Simulation summary

compound & symmetry & theory & result & measured \\
\hline
MoMn3N4 & I-42m & DFT-r2SCAN & crystal density 5.36 g/cc; energy relative to competing phases 16 meV per atom; cohesive energy per atom 4.91 eV atom⁻¹ & - \\
NaCl-type ThS & - & DFT-r2SCAN & crystal density 9.36 g/cc; cohesive energy per atom 6.49 eV atom⁻¹; DOS at the Fermi level 0.63 per eV per atom & density 9.56 g/cm³ (given as specific gravity), cohesive energy 6.55 eV per atom (heat of atomization) \\